Computed values

PBEsol+DMFT predicts that Ti$_{2}$Rh (space group I4/mmm) ((001) plane strained biaxially by -3.6%) has an electronic heat capacity coefficient γ of 3.570 mJ/(mol K²). Measurements on unstrained Ti2Rh (phase not stated) find a Sommerfeld coefficient of 4.74 mJ/(mol K²) (low-temperature specific heat).

PBEsol+DMFT predicts that V$_{2}$CrS$_{4}$Se$_{2}$ (space group P3m1) ((0001) plane strained biaxially by +0.75%) has an electronic heat capacity coefficient γ of 26.739 mJ/(mol K²).

PBEsol+DMFT predicts that V4ZrS10 (space group P-3m1) (-3% biaxial strain in the (0001) plane, other dimensions held) has an electronic heat capacity coefficient γ of 43.27 mJ/(mol K²).

PBEsol+DMFT gives CoPt4Zn (space group P4/mmm) an electronic heat capacity coefficient γ of 66.36 mJ/(mol K²).